Computed values

Task: estimate the GGA-PBEsol result for SnPbCdSe3 (space group P3m1).
Answer: C44 29.92 GPa, Poisson's ratio (Voigt–Reuss–Hill average) 0.323, longitudinal acoustic velocity (polycrystalline average) 3.558 km s⁻¹, transverse wave speed c_T in a polycrystalline solid 1.820 km s⁻¹ and θ_D from elastic constants 205.8 K

Q: What does SevenNet-0 (machine-learned potential) give for BiMgHg (space group P4/nmm)?
A: The C44 is 3.56 GPa, the Poisson's ratio (Voigt–Reuss–Hill average) is 0.432, the longitudinal acoustic velocity (polycrystalline average) is 2.227 km s⁻¹, the transverse wave speed c_T in a polycrystalline solid is 0.771 km s⁻¹ and the θ_D from elastic constants is 87.42 K.

Task: estimate the PET-OMAD-S (machine-learned potential) result for CuScS2 (space group P3m1).
Answer: C44 32.83 GPa, Poisson's ratio (Voigt–Reuss–Hill average) 0.310, longitudinal acoustic velocity (polycrystalline average) 5.954 km s⁻¹, transverse wave speed c_T in a polycrystalline solid 3.123 km s⁻¹ and θ_D from elastic constants 400.7 K

Q: What does PET-OMat-S+D3(BJ) (machine-learned potential) give for B4PAsSb2 (space group I-42m)?
A: The C44 is 120.1 GPa, the Poisson's ratio (Voigt–Reuss–Hill average) is 0.173, the empirically predicted hardness H_V is 15.03 GPa, the longitudinal acoustic velocity (polycrystalline average) is 6.810 km s⁻¹, the transverse wave speed c_T in a polycrystalline solid is 4.281 km s⁻¹ and the θ_D from elastic constants is 568.8 K.

Q: What does PET-OMAD-S (machine-learned potential) give for Al2ScGaN4 (space group R-3m)?
A: The C44 is 139.8 GPa, the Poisson's ratio (Voigt–Reuss–Hill average) is 0.218, the longitudinal acoustic velocity (polycrystalline average) is 9.449 km s⁻¹, the transverse wave speed c_T in a polycrystalline solid is 5.677 km s⁻¹ and the θ_D from elastic constants is 889.3 K.

Task: estimate the GGA-PBEsol result for ordered In0.75Ga0.25N (space group P-4m2).
Answer: C44 88.78 GPa, Poisson's ratio (Voigt–Reuss–Hill average) 0.315, empirically predicted hardness H_V 9.242 GPa, longitudinal acoustic velocity (polycrystalline average) 5.784 km s⁻¹, transverse wave speed c_T in a polycrystalline solid 3.004 km s⁻¹ and θ_D from elastic constants 411.5 K

Q: What does PET-OMAD-S (machine-learned potential) give for hexagonal Na3Sb (space group P63/mmc)?
A: The C44 is 8.94 GPa, the Poisson's ratio (Voigt–Reuss–Hill average) is 0.231, the longitudinal acoustic velocity (polycrystalline average) is 3.652 km s⁻¹, the transverse wave speed c_T in a polycrystalline solid is 2.160 km s⁻¹ and the θ_D from elastic constants is 232.1 K.

Task: estimate the GGA-PBEsol result for rock-salt BaS (space group Fm-3m).
Answer: C44 18.24 GPa, Poisson's ratio (Voigt–Reuss–Hill average) 0.265, longitudinal acoustic velocity (polycrystalline average) 4.297 km s⁻¹, transverse wave speed c_T in a polycrystalline solid 2.432 km s⁻¹ and θ_D from elastic constants 253.9 K

Q: What does PET-OMAD-S (machine-learned potential) give for TiMgS3 (space group R-3)?
A: The C44 is 32.01 GPa, the Poisson's ratio (Voigt–Reuss–Hill average) is 0.321, the longitudinal acoustic velocity (polycrystalline average) is 6.291 km s⁻¹, the transverse wave speed c_T in a polycrystalline solid is 3.230 km s⁻¹ and the θ_D from elastic constants is 405.9 K.

Q: What does PET-OMAD-S (machine-learned potential) give for akimotoite (MgSiO3) (space group R-3) (at 9 GPa)?
A: The C44 is 122.1 GPa, the Poisson's ratio (Voigt–Reuss–Hill average) is 0.256, the longitudinal acoustic velocity (polycrystalline average) is 10.37 km s⁻¹, the transverse wave speed c_T in a polycrystalline solid is 5.940 km s⁻¹ and the θ_D from elastic constants is 963.3 K.
Experiment gives MgSiO3 (akimotoite, R-3) at ambient pressure a Poisson's ratio of 0.24, a longitudinal speed of sound of 10.1 km/s and a transverse speed of sound of 5.89 km/s. Experiment gives MgSiO3 (ilmenite, R-3) at ambient pressure a C44 of 106 GPa (single crystal) and a Debye temperature of 943 K (from elastic constants, from room-temperature mean sound velocity).

Task: estimate the PET-OMat-S (machine-learned potential) result for In2AgNi (space group Fm-3m).
Answer: C44 20.59 GPa, Poisson's ratio (Voigt–Reuss–Hill average) 0.409, longitudinal acoustic velocity (polycrystalline average) 3.333 km s⁻¹, transverse wave speed c_T in a polycrystalline solid 1.308 km s⁻¹ and θ_D from elastic constants 168.1 K

Q: What does GFN1-xTB (tight binding) give for AlIn2P2As (space group P3m1)?
A: The C44 is 18.51 GPa, the Poisson's ratio (Voigt–Reuss–Hill average) is 0.350, the empirically predicted hardness H_V is 3.251 GPa, the longitudinal acoustic velocity (polycrystalline average) is 4.581 km s⁻¹, the transverse wave speed c_T in a polycrystalline solid is 2.202 km s⁻¹ and the θ_D from elastic constants is 253.7 K.